First-principles data

Task: estimate the r2SCAN result for HfZrSi2 in P21/m.
Answer: principal component of the electric field gradient at the hafnium site -3.58 ×10²¹ V/m², Hf-site field-gradient asymmetry parameter 0.60, magnitude of C<sub>Q</sub>(Hf) 292 MHz, Hf NQR frequency ν<sub>NQR</sub> (highest line) 60.2 MHz, principal component of the electric field gradient at the zirconium site -1.72 ×10²¹ V/m² and Zr-site field-gradient asymmetry parameter 0.14

Task: estimate the r2SCAN result for NaSiP in Cmcm.
Answer: principal component of the electric field gradient at the sodium site 0.53 ×10²¹ V/m², Na-site field-gradient asymmetry parameter 0.47, magnitude of C<sub>Q</sub>(Na) 1.34 MHz, Na NQR frequency ν<sub>NQR</sub> (highest line) 0.691 MHz, principal component of the electric field gradient at the silicon site -1.22 ×10²¹ V/m² and Si-site field-gradient asymmetry parameter 0.01

Task: estimate the r2SCAN result for the Pd-Ag compound Pd<sub>4</sub>Ag in Immm.
Answer: principal component of the electric field gradient at the silver site 1.28 ×10²¹ V/m² and Ag-site field-gradient asymmetry parameter 0.15

Q: What does r2SCAN give for PtS in P42/mmc?
A: The principal component of the electric field gradient at the sulfur site is 2.51 ×10²¹ V/m², the S-site field-gradient asymmetry parameter is 0.00, the magnitude of C<sub>Q</sub>(S) is 4.22 MHz and the S NQR frequency ν<sub>NQR</sub> (highest line) is 2.11 MHz.

Q: What does r2SCAN give for La2IrPd3Sn4 in P-4m2?
A: The principal component of the electric field gradient at the lanthanum site is -2.36 ×10²¹ V/m², the La-site field-gradient asymmetry parameter is 0.63, the magnitude of C<sub>Q</sub>(La) is 11.7 MHz and the La NQR frequency ν<sub>NQR</sub> (highest line) is 2.41 MHz.

Q: What does r2SCAN give for vanadium zinc nitride (V<sub>3</sub>Zn<sub>3</sub>N) in Fd-3m?
A: The principal component of the electric field gradient at the vanadium site is -2.45 ×10²¹ V/m², the V-site field-gradient asymmetry parameter is 0.49, the magnitude of C<sub>Q</sub>(V) is 3.08 MHz, the V NQR frequency ν<sub>NQR</sub> (highest line) is 0.644 MHz, the principal component of the electric field gradient at the nitrogen site is -0.08 ×10²¹ V/m² and the N-site field-gradient asymmetry parameter is 0.00.

Task: estimate the r2SCAN result for the Ca-Ag-Sn compound Ca<sub>6</sub>Ag<sub>5</sub>Sn in Immm.
Answer: principal component of the electric field gradient at the tin site -7.09 ×10²¹ V/m² and Sn-site field-gradient asymmetry parameter 0.38

Task: estimate the r2SCAN+rVV10 result for SeBrCl3 in Cc.
Answer: principal component of the electric field gradient at the selenium site -10.5 ×10²¹ V/m², Se-site field-gradient asymmetry parameter 0.05, principal component of the electric field gradient at the bromine site 77.7 ×10²¹ V/m², Br-site field-gradient asymmetry parameter 0.03, magnitude of C<sub>Q</sub>(Br) 580 MHz and Br NQR frequency ν<sub>NQR</sub> (highest line) 290 MHz

Task: estimate the r2SCAN result for silver copper selenide (AgCu<sub>3</sub>Se<sub>3</sub>) in R-3.
Answer: principal component of the electric field gradient at the silver site -0.58 ×10²¹ V/m², Ag-site field-gradient asymmetry parameter 0.00, principal component of the electric field gradient at the copper site -1.16 ×10²¹ V/m², Cu-site field-gradient asymmetry parameter 0.73, magnitude of C<sub>Q</sub>(Cu) 6.17 MHz and Cu NQR frequency ν<sub>NQR</sub> (highest line) 3.35 MHz

Q: What does r2SCAN give for radium gallium oxide (RaGa<sub>2</sub>O<sub>4</sub>) in P6<sub>3</sub>22?
A: The principal component of the electric field gradient at the radium site is -33.1 ×10²¹ V/m², the Ra-site field-gradient asymmetry parameter is 0.00, the principal component of the electric field gradient at the gallium site is 2.46 ×10²¹ V/m², the Ga-site field-gradient asymmetry parameter is 0.00, the magnitude of C<sub>Q</sub>(Ga) is 10.2 MHz and the Ga NQR frequency ν<sub>NQR</sub> (highest line) is 5.09 MHz.

Q: What does r2SCAN+rVV10 give for barium palladium bismuth arsenide (Ba<sub>2</sub>Pd<sub>4</sub>Bi<sub>3</sub>As) in P-4m2?
A: The principal component of the electric field gradient at the barium site is -0.76 ×10²¹ V/m², the Ba-site field-gradient asymmetry parameter is 0.18, the magnitude of C<sub>Q</sub>(Ba) is 4.34 MHz, the Ba NQR frequency ν<sub>NQR</sub> (highest line) is 2.18 MHz, the principal component of the electric field gradient at the arsenic site is -10.9 ×10²¹ V/m² and the As-site field-gradient asymmetry parameter is 0.00.

Q: What does r2SCAN give for Mg5ZnIn6 in Immm?
A: The principal component of the electric field gradient at the zinc site is -0.90 ×10²¹ V/m², the Zn-site field-gradient asymmetry parameter is 0.89, the magnitude of C<sub>Q</sub>(Zn) is 2.67 MHz and the Zn NQR frequency ν<sub>NQR</sub> (highest line) is 0.718 MHz.

Q: What does r2SCAN give for the Sr-Ca-Pd compound SrCaPd<sub>10</sub> in Pmmm?
A: The principal component of the electric field gradient at the strontium site is 4.83 ×10²¹ V/m², the Sr-site field-gradient asymmetry parameter is 0.02, the magnitude of C<sub>Q</sub>(Sr) is 35.6 MHz, the Sr NQR frequency ν<sub>NQR</sub> (highest line) is 5.94 MHz, the principal component of the electric field gradient at the calcium site is 2.65 ×10²¹ V/m² and the Ca-site field-gradient asymmetry parameter is 0.03.

Task: estimate the r2SCAN result for Cu<sub>10</sub>Mn<sub>2</sub>Sb<sub>4</sub>S<sub>13</sub> in I-42m.
Answer: principal component of the electric field gradient at the manganese site 8.85 ×10²¹ V/m², Mn-site field-gradient asymmetry parameter 0.11, magnitude of C<sub>Q</sub>(Mn) 70.6 MHz, Mn NQR frequency ν<sub>NQR</sub> (highest line) 21.1 MHz, principal component of the electric field gradient at the antimony site -25.4 ×10²¹ V/m² and Sb-site field-gradient asymmetry parameter 0.27

Task: estimate the r2SCAN+rVV10 result for C<sub>12</sub>H<sub>11</sub>Br<sub>2</sub>NO<sub>2</sub> in P-1.
Answer: principal component of the electric field gradient at the nitrogen site -8.95 ×10²¹ V/m², N-site field-gradient asymmetry parameter 0.14, magnitude of C<sub>Q</sub>(N) 4.42 MHz and N NQR frequency ν<sub>NQR</sub> (highest line) 3.47 MHz

Q: What does r2SCAN give for the Sc-Rh-Al compound Sc<sub>8</sub>Rh<sub>2</sub>Al in Imm2?
A: The principal component of the electric field gradient at the rhodium site is 7.79 ×10²¹ V/m², the Rh-site field-gradient asymmetry parameter is 0.80, the principal component of the electric field gradient at the aluminum site is -1.16 ×10²¹ V/m², the Al-site field-gradient asymmetry parameter is 0.61, the magnitude of C<sub>Q</sub>(Al) is 4.11 MHz and the Al NQR frequency ν<sub>NQR</sub> (highest line) is 1.16 MHz.

Q: What does r2SCAN give for the Ti-Fe-Co compound TiFe<sub>3</sub>Co<sub>4</sub> in Pmmm?
A: The principal component of the electric field gradient at the titanium site is -0.35 ×10²¹ V/m², the Ti-site field-gradient asymmetry parameter is 0.64, the magnitude of C<sub>Q</sub>(Ti) is 2.10 MHz and the Ti NQR frequency ν<sub>NQR</sub> (highest line) is 0.430 MHz.

Task: estimate the r2SCAN result for zirconium nickel silicide (Zr<sub>2</sub>Ni<sub>6</sub>Si) in C2/m.
Answer: principal component of the electric field gradient at the zirconium site 4.74 ×10²¹ V/m², Zr-site field-gradient asymmetry parameter 0.57, magnitude of C<sub>Q</sub>(Zr) 20.2 MHz, Zr NQR frequency ν<sub>NQR</sub> (highest line) 5.74 MHz, principal component of the electric field gradient at the silicon site 1.56 ×10²¹ V/m² and Si-site field-gradient asymmetry parameter 0.79

Task: estimate the r2SCAN+U result for CaCuF4 in Pnc2.
Answer: principal component of the electric field gradient at the calcium site -3.46 ×10²¹ V/m², Ca-site field-gradient asymmetry parameter 0.29, magnitude of C<sub>Q</sub>(Ca) 3.42 MHz, Ca NQR frequency ν<sub>NQR</sub> (highest line) 0.726 MHz, principal component of the electric field gradient at the copper site 24.8 ×10²¹ V/m² and Cu-site field-gradient asymmetry parameter 0.38

Q: What does r2SCAN+rVV10 give for Y<sub>2</sub>CdS<sub>4</sub> thiospinel?
A: The principal component of the electric field gradient at the yttrium site is -0.013 ×10²¹ V/m², the Y-site field-gradient asymmetry parameter is 0.00, the principal component of the electric field gradient at the cadmium site is 0.00 ×10²¹ V/m², the principal component of the electric field gradient at the sulfur site is 5.79 ×10²¹ V/m², the S-site field-gradient asymmetry parameter is 0.00 and the magnitude of C<sub>Q</sub>(S) is 9.71 MHz.

Task: estimate the r2SCAN result for Ni<sub>3</sub>CrSe<sub>2</sub>S<sub>2</sub> in Cmm2.
Answer: principal component of the electric field gradient at the chromium site 0.25 ×10²¹ V/m², Cr-site field-gradient asymmetry parameter 0.01, magnitude of C<sub>Q</sub>(Cr) 0.908 MHz, Cr NQR frequency ν<sub>NQR</sub> (highest line) 0.454 MHz, principal component of the electric field gradient at the selenium site -5.46 ×10²¹ V/m² and Se-site field-gradient asymmetry parameter 0.09

Task: estimate the r2SCAN+rVV10 result for C<sub>14</sub>H<sub>16</sub>O<sub>4</sub>Se in C2/c.
Answer: principal component of the electric field gradient at the selenium site 46.3 ×10²¹ V/m² and Se-site field-gradient asymmetry parameter 0.74

Task: estimate the r2SCAN result for the Sr-Hf-Zr-Ir compound SrHfZrIr<sub>2</sub> in I-4m2.
Answer: principal component of the electric field gradient at the zirconium site 9.01 ×10²¹ V/m², Zr-site field-gradient asymmetry parameter 0.00, magnitude of C<sub>Q</sub>(Zr) 38.3 MHz and Zr NQR frequency ν<sub>NQR</sub> (highest line) 11.5 MHz

Q: What does r2SCAN give for zirconium vanadium arsenide (ZrVAs) in I4/mmm?
A: The principal component of the electric field gradient at the zirconium site is -5.55 ×10²¹ V/m², the Zr-site field-gradient asymmetry parameter is 0.00, the magnitude of C<sub>Q</sub>(Zr) is 23.6 MHz, the Zr NQR frequency ν<sub>NQR</sub> (highest line) is 7.08 MHz, the principal component of the electric field gradient at the vanadium site is -2.57 ×10²¹ V/m² and the V-site field-gradient asymmetry parameter is 0.32.